First-principles data

Crystal & Symmetry & Method & Remark & Result \\
\hline
BaSr$_{6}$Pd & I4/m, no. 87 & DFT-r2SCAN & - & conventional cell volume 1567 Å³; number of atoms in the cell 32 \\
YC$_{6}$ & Pm-3m, no. 221 & DFT-PBEsol & - & conventional cell volume 62.22 Å³; number of atoms in the cell 7 \\
ZnGa$_{2}$GeN$_{4}$ & I-42m, no. 121 & r²SCAN+rVV10 & - & conventional cell volume 181.1 Å³; number of atoms in the cell 16 \\
MgB & R-3m & DFT-HSE06 & - & conventional cell volume (hexagonal axes, Z = 6) 151.5 Å³; volume per atom 12.63 Å³ \\
Ga$_{4}$Sb$_{4}$P$_{5}$As$_{3}$ & Pmm2, no. 25 & GAM & doubtful: it relaxed to a cell whose proportions differ from the given one's by over 8% & conventional cell volume (16 atoms) 401.2 Å³; volume per atom 25.07 Å³ \\
Fr$_{4}$Tl$_{5}$As & I4, no. 79 & DFT-r2SCAN & - & conventional cell volume 991.4 Å³; number of atoms in the cell 20; volume per atom 49.57 Å³ \\
W$_{15}$Ru$_{48}$Al & Fmm2, no. 42 & DFT-r2SCAN & - & conventional cell volume 3594 Å³; number of formula units Z 4 \\
Rb2ThSnTe4 & P2/m & r²SCAN+rVV10 & - & conventional cell volume 311.7 Å³; number of atoms in the cell 8; volume per atom 38.96 Å³ \\